Simulation summary

- double perovskite Sr2TbRuO6: r²SCAN second-order elastic constant C11 231 GPa, second-order elastic constant C12 132 GPa, second-order elastic constant C13 92.5 GPa, second-order elastic constant C22 234 GPa, second-order elastic constant C23 80.0 GPa, second-order elastic constant C33 281 GPa
- C22H24S2 in P-1, no. 2, at 2 GPa: r²SCAN calculated bandgap energy 2.71 eV
- Ge1 Na2 Zn1 in Cmcm, no. 63, conduction electrons: r2SCAN + spin-orbit coupling (remark: The undoped crystal's own electrons and holes change the coefficient by 10 μV/K or more up to 10²⁰ per cm³ at 300 K, up to 10²⁰ at 600 K and up to 10²⁰ at 900 K, and the second set's often at heavier doping and lower temperature too. Those values hang on the overlap, and on giving electrons and holes the same relaxation time. r2SCAN can close a real gap. HSE06 gives these bands no gap) max. power factor/τ (T = 300 K) 7.9 ×10¹⁰ W/(m K² s), max. power factor/τ (T = 600 K) 23 ×10¹⁰ W/(m K² s), max. power factor/τ (T = 900 K) 37 ×10¹⁰ W/(m K² s)
- Al1 Fe2 Re1 in P4/mmm, no. 123, j: 0.41, double counting: fixed, bands: pbesol, kelvin: 600: PBEsol+DMFT at 600 K with J = 0.41 eV and a fixed double counting magnetic-ion character at the poorer band edge in DMFT, set to 0 if gapless or if a wide band determines the gap 0.00 %
- Cl6 V2 Zn1 in C2/m, no. 12: HSE06 max abs(m) in V atomic spheres 2.48 μ_B
- B2 Hf1 V1 in Amm2, no. 38: r²SCAN calculated bandgap energy 0.00 eV
- tetragonal HfO2: r²SCAN compression modulus 201 GPa; vs observed: HfO2 (PbCl2 type, Pnma): bulk modulus = 340 GPa
- Ag1 F6 Ta1 in P-31c, no. 163, conduction electrons: r2SCAN + spin-orbit coupling (remark: The electrons are so heavy that they may hop rather than move in bands, which the calculation assumes) 900 K Seebeck coefficient when doped to 1e+18 carriers per cubic centimeter -832 μV K⁻¹, 900 K Seebeck coefficient when doped to 1e+19 carriers per cubic centimeter -633 μV K⁻¹, 900 K Seebeck coefficient when doped to 1e+20 carriers per cubic centimeter -435 μV K⁻¹, 900 K Seebeck coefficient when doped to 1e+21 carriers per cubic centimeter -235 μV K⁻¹
- Br1 N1 Th1 in P4/nmm, no. 129, under biaxial strain of -1% in the (001) plane: HSE06 (remark: doubtful: it relaxed to a cell whose proportions differ from the given one's by over 8%) lowest Γ-point phonon frequency excluding acoustic modes (imaginary reported as negative) 65.60 1/cm
- S4 Sc3 in Cmmm, no. 65: r²SCAN shear modulus μ 55 GPa, elastic modulus 134 GPa
- N5 Si3 Y1 in P2_12_12_1, no. 19: r²SCAN yttrium electric field gradient (Vzz) -10.4 ×10²¹ V/m², yttrium electric field gradient (EFG) asymmetry parameter 0.73
- C1 Ga1 Nb2 in R3m, no. 160: MACE-MPA-0 (machine-learned potential) cell volume per atom 14.8 A^3/atom
- tetragonal lead chlorofluoride (001)/tetragonal zinc fluoride (110) interface: r2SCAN+rVV10 ideal work of separation 0.383 J m⁻², shortest interfacial contact distance 2.47 angstrom, interfacial dipole energy -0.592 eV
- CaLa2Ga3 in P4/mmm, +2.4% uniaxial strain along [001], other dimensions held: HSE06 lowest Γ-point phonon frequency excluding acoustic modes (imaginary reported as negative) 57.12 1/cm
- Sn4Ge11Si in P3m1, neutral Ge-on-Sn antisite (site 1 of 4), 48-atom cell: HSE06 electronic DOS in a window of about ±0.4 eV centered on the Fermi energy 0.082 states/eV per atom
- Al1 C1 Cr1 Ti1 in P-3m1, no. 164: r²SCAN NN Cr–C separation 2.01 angstrom, NN Ti–C separation 2.07 angstrom, NN Cr–Al separation 2.68 angstrom
- As3 Se1 Te4 Y8 in R-3m, no. 166: r2SCAN+rVV10 formation energy -1.79 eV/atom
- Ag4 Sn4 Y3 (0 0 1) in Immm, no. 71, Y-terminated, with 2 Ag beneath: r²SCAN WF 3.19 eV
- Au1 Hg3 Pt2 in P4/mmm, no. 123, at 3 GPa: BEEF-vdW cell volume per atom 19.0 A^3/atom
- Ga5 In3 O12 in Ia-3d, no. 230: r²SCAN unsigned quadrupole coupling constant (QCC) of O 2.06 MHz, frequency of the uppermost O NQR line 0.612 MHz
- InSnSb in R3m: r2SCAN+rVV10 second-order elastic constant C11 61.7 GPa, second-order elastic constant C12 23.9 GPa, second-order elastic constant C13 29.9 GPa, second-order elastic constant C33 67.6 GPa, second-order elastic constant C44 25.4 GPa, second-order elastic constant C14 -4.3 GPa
- Ac1 Mg1 O6 Os1 in P312, no. 149: r²SCAN cell volume per atom 13.9 A^3/atom
- C14H14MnN2O5S2 in C2/c, no. 15: r2SCAN+rVV10 energy above the convex hull 196 meV atom⁻¹, cohesive energy of the solid 4.93 eV/atom, ρ_calc 1.78 g/cc
- O6 Ru2 Si1 in P-42_1m, no. 113: r²SCAN cell volume per atom 9.6 A^3/atom